First-principles data

Q: What does r²SCAN give for monoclinic K3RhF6 in P2_1/c?
A: The cell volume V is 333.2 Å³ and the number of atoms in the cell is 20.

Task: estimate the r²SCAN result for monoclinic Li5USe5 in C2/m.
Answer: unit cell volume (22 atoms) 508.9 Å³

Q: What does GGA-PBEsol give for cubic caesium tin iodide?
A: The cell volume V is 233.7 Å³ and the number of atoms in the cell is 5.

Q: What does HSE12s give for orthorhombic Ta5In3 in Cmmm?
A: The unit cell volume (Z = 2) is 303.4 Å³.

Q: What does MACE-MPA-0 (machine-learned potential) give for orthorhombic AuMn2TiO4 in Pmmm?
A: The unit cell volume is 97.27 Å³ and the number of atoms in the cell is 8.

Task: estimate the MS-PBEl result for tetragonal CdPbS2 in P4/mmm.
Answer: conventional cell volume (4 atoms) 95.66 Å³

Task: estimate the HSE result for trigonal Al3NiRu in P3m1.
Answer: volume of the conventional unit cell (5 atoms) 72.36 Å³

Task: estimate the optB88-vdW result for orthorhombic TaSi in Cmmm.
Answer: unit cell volume (Z = 2) 63.65 Å³ and volume per atom 15.91 Å³

Q: What does GGA-PBEsol give for rhombohedral Y5B in R-3m?
A: The volume of the unit cell (hexagonal axes, Z = 3) is 490.6 Å³.

Task: estimate the r²SCAN result for orthorhombic ZrTaNb2N4 in Pmm2.
Answer: cell volume (Z = 1) 87.58 Å³

Task: estimate the HSE result for double perovskite strontium aluminum tantalate.
Answer: unit cell volume (Z = 4) 470.8 Å³

Task: estimate the r2SCAN+rVV10 result for VCu2Bi in P21/c.
Answer: unit cell volume (64 atoms) 1115 Å³

Q: What does MACE-MPA-0 (machine-learned potential) give for cubic CaLaPdAu in F-43m?
A: The unit cell volume (16 atoms) is 397.3 Å³.

Q: What does PET-MAD-S 1.6 (machine-learned potential) give for monoclinic MgZn2Cd3Se3Te3 in Cm?
A: The volume of the unit cell (24 atoms) is 704.8 Å³.

Task: estimate the r²SCAN result for tetragonal Th2Cu2Sn in P4/mbm.
Answer: unit-cell volume 227.8 Å³ and number of atoms in the cell 10

Task: estimate the r²SCAN result for tetragonal UCoAs2 in P4/nmm.
Answer: volume of the unit cell 145.0 Å³, number of atoms in the cell 8 and volume per atom 18.12 Å³

Q: What does r²SCAN give for NiSi4 in R-3m?
A: The cell volume V (hexagonal axes, 45 atoms) is 734.4 Å³.

Q: What does PET-OMat-S+D3(BJ) (machine-learned potential) give for monoclinic Sb2SSe2 in Cm?
A: The conventional cell volume is 256.6 Å³ and the number of formula units Z is 2.

Q: What does GGA-PBEsol give for orthorhombic LaNiSi in Fdd2?
A: The conventional cell volume (Z = 8) is 473.4 Å³.

Task: estimate the r2SCAN+rVV10 result for tetragonal MnCrF4 in I4/mcm.
Answer: unit cell volume (24 atoms) 278.2 Å³

Q: What does r2SCAN+rVV10 give for tetragonal ZrTl3 in I4/mmm?
A: The volume of the conventional unit cell (Z = 4) is 382.2 Å³.

Q: What does SevenNet-0 (machine-learned potential) give for Mg2GeSiO6 in Cc?
A: The cell volume is 470.3 Å³ and the number of atoms in the cell is 40.

Task: estimate the PET-OMat-S (machine-learned potential) result for tetragonal V5Co in P4/mmm.
Answer: volume of the unit cell 77.26 Å³ and number of formula units Z 1

Task: estimate the rev-vdW-DF2 result for trigonal Ti4STe7 in P3m1.
Answer: unit cell volume 313.7 Å³ and number of formula units Z 1